compound; symmetry; system; method; remark; result; measured
PbNa2GeO4; I222; on the lattice of PbAg2GeO4; SCAN0; -; computed smallest valence-to-conduction band gap at the same k-point 5.075 eV; -
Ba2SrRuO6; I4/m; -; DFT-r2SCAN; -; "mean phonon frequency ⟨ω⟩ for Ba atoms 81 cm^-1; mean phonon frequency ⟨ω⟩ for Sr atoms 168 cm^-1; mean phonon frequency ⟨ω⟩ for Ru atoms 263 cm^-1; mean phonon frequency ⟨ω⟩ for O atoms 350 cm^-1"; -
Y2Ir2In3; C2/m; -; DFT-r2SCAN; -; N(EF) 0.46 per eV per atom; -
F-43m ZnS(111)A on Fm-3m CaF2(111), fit 3; -; -; r2SCAN+rVV10; -; "ideal work of separation 0.724 J/m²; minimum interfacial distance 2.14 angstrom; interface dipole Δ 0.792 eV"; -
a-Hf17.6Mg15.3Zr6.3O56.6N4.3; -; -; DFT-r2SCAN; a learned potential made the glass; static dielectric constant ε0 17.504; -
2H-WSe2; -; complex formed by a N-on-Se substitution and a Re-on-W substitution; DFT-r2SCAN; the donor level of Re_W is probably too deep; pairing energy for (N_Se–Re_W)^{0} from N_Se^{-} + Re_W^{+} (positive if bound) 0.32 eV; -
ZrTiSe4; P2/m; n-type carriers; HSE06+SOC; -; "peak thermoelectric power factor per relaxation time at room temperature 17 ×10¹⁰ W/(m K² s); peak thermoelectric power factor per relaxation time at 600 K 52 ×10¹⁰ W/(m K² s); peak thermoelectric power factor per relaxation time at 900 K 84 ×10¹⁰ W/(m K² s)"; -
CaAuZn2Si; I4mm; -; DFT-PBEsol; -; lowest optical phonon frequency at Γ (imaginary shown as negative) 83.55 cm^-1; -
Mg2VN3; Cmc21; at 300 K; DFT-r2SCAN; -; "3rd-order/2nd-order force ratio in percent for thermal displacements with classical statistics 14; percentage contribution of four-phonon processes to the scattering of heat-carrying phonons 3; off-diagonal contribution to lattice thermal conductivity in percent 1"; -
LiScS2; R-3m; -; r2SCAN shifted to the HSE06 gap; -; "computed energy difference ΔE (absorption onset minus band gap) 1.13 eV; E_onset (direct absorption, α = 10/μm) 3.74 eV; α at 589 nm (direct transitions only) 0.00 per μm; ideal PCE at 0.5 μm absorber thickness (direct transitions only) 0.5 %"; -
P31c Si3N4(10-10) on I-42d CuAlS2(101); -; -; r2SCAN+rVV10 with HSE06 band edges; -; "valence-band offset (film minus the substrate) -0.329 eV; conduction-band offset (film minus the substrate) 2.68 eV"; -
Ca2Ta2O7; P21; -; DFT-r2SCAN; -; "mass per unit volume 6.548 g/cm3; average nearest-neighbor distance 1.988 angstrom; lattice parameter along the a axis 7.678 angstrom; unit cell dimension b 5.482 angstrom; length of lattice vector c 13.49 angstrom; conventional unit-cell parameter β 98.25 degrees"; -
K2UO2F4; C2/m; -; DFT-r2SCAN; -; "EFG Vzz (K) -1.94 ×10²¹ V/m²; K-site field-gradient asymmetry parameter 0.48; K quadrupolar coupling constant CQ (absolute value) 2.83 MHz; highest NQR transition frequency for K 1.47 MHz; EFG Vzz (U) 86.2 ×10²¹ V/m²; U-site field-gradient asymmetry parameter 0.77"; -
Ga5AlN6; Cmmm; -2% biaxial strain in the (001) plane; DFT-PBEsol; without LO-TO splitting; ω_max(Γ) 665 cm^-1; -
PtO; Fm-3m; -; SCAN; -; "mean density of states in a window of roughly ±0.2 eV centred on EF 0.547 states/eV per atom; average Fermi velocity 8.257 10⁵ m/s"; -
RbKCd2P2; P-3m1; at 300 K; r2SCAN+rVV10; -; "median group velocity of heat-carrying phonons along the direction of highest thermal conductivity 1.5 km s⁻¹; median lifetime of phonons carrying heat along the best-conducting direction 7.1 ps"; -
Mg2InSbN4; Pmn21; Pm-on-In substitution, in equilibrium with the phases into which the crystal would decompose; r2SCAN with HSE06 band edges; -; defect formation energy at mid-gap 0.35 eV; -
Cu2HgSnSe2S2; Fmm2; p-type carriers; r2SCAN+SOC; The undoped crystal's own electrons and holes change the coefficient by 10 μV/K or more up to 10¹⁹ per cm³ at 300 K, up to 10²⁰ at 600 K and up to 10²⁰ at 900 K, and the second set's often at heavier doping and lower temperature too. Those values, of which some even have their sign reversed, hang on the gap, and on giving electrons and holes the same relaxation time. r2SCAN usually makes a gap too narrow. HSE06 gives these bands a gap of 0.54 eV; "thermoelectric power (TEP) at 900 K with doping of 1e+18 per cubic centimetre -61 μV/K; thermoelectric power (TEP) at 900 K with doping of 1e+19 per cubic centimetre -37 μV/K; thermoelectric power (TEP) at 900 K with doping of 1e+20 per cubic centimetre 171 μV/K; thermoelectric power (TEP) at 900 K with doping of 1e+21 per cubic centimetre 161 μV/K"; -
DyPt4In4; P63/mmc; -; DFT-r2SCAN; -; "interband imaginary permittivity ε″ at 3 eV 10; interband imaginary permittivity ε″ at 5 eV 8.4"; -
Pt9GaAl2; P4/mmm; -; DFT-r2SCAN; -; "shear modulus of elasticity 93.8 GPa; elastic modulus (E) 250 GPa; Poisson ratio (ν) 0.33; mass per unit volume 17.6 g/cm3; incompressibility K 245 GPa; universal anisotropic index 0.24"; -
GdTi6Sn4; R-3m; -; DFT-r2SCAN; -; compression modulus 101 GPa; -
CdNpTiO6; P-31c; -; DFT-r2SCAN; -; "energy above the hull (EAH) 37 meV atom⁻¹; cohesive energy 5.74 eV atom⁻¹; mass per unit volume 6.99 g/cm3; heat of formation with spin-orbit effects included -2.756 eV atom⁻¹"; -
antifluorite Mg2Ge; Fm-3m; -; DFT-r2SCAN; -; "hole Fröhlich mass 0.48 m0; electron effective mass in the Fröhlich model 0.26 m0"; -
CdAl3N; Pm-3m; -; TM; doubtful; mean density of states in a window of roughly ±0.2 eV centred on EF 0.532 states/eV per atom; -
MgHg2ZnTe4; Pmm2; -; DFT-PBEsol; doubtful: two programs disagree under PBEsol; atomic volume 32.5 Å3/atom; -
NaAlH4; Cmcm; -; DFT-r2SCAN; -; "effective hole mass parallel to b 1.4 m0; a-axis hole mass mh,a 1.4 m0; c-axis hole mass mh,c 4.8 m0"; -
Cs2UBr6; Fm-3m; -; r2SCAN+U; -; "phonon cut-off frequency ν_max 207 cm^-1; highest zone-centre LO frequency 205 cm^-1; average phonon frequency ⟨ω⟩ 78 cm^-1; Debye temperature θD from the average phonon frequency 149 K; largest phonon DOS gap 60 cm^-1; vibrational zero-point energy 14.4 meV atom⁻¹"; -
Zr5Si2Bi; I4/mcm; -; G0W0@r2SCAN; -; "τe at 2 eV (G₀W₀) 6.6 fs; G0W0 electron inelastic mean free path at 2 eV 2.4 nm; G0W0 electron inelastic mean free path at 5 eV 0.4 nm; inelastic lifetime τ of 2 eV holes in the G0W0 approximation 5.6 fs; hole λ_inel (2 eV, G₀W₀) 1.0 nm"; -
YIrCuSi2; I-4m2; -; DFT-r2SCAN; -; "450 nm reflectance 41 %; 550 nm reflectance 47 %; 633 nm reflectance 52 %; 650 nm reflectance 54 %"; -
Ba2ZnRuO6; Fm-3m; -; DFT-r2SCAN; -; total magnetic moment per atom 0.20 μB per atom; -
Sr3MgCu3; Cmcm; -; DFT-r2SCAN; -; atomic volume 27.0 Å3/atom; -
β-Ga2O3; -; -; HSE06+D3; -; compression modulus 188 GPa; bulk modulus = 185 GPa (β, 298 K, Voigt average of measured single-crystal stiffnesses)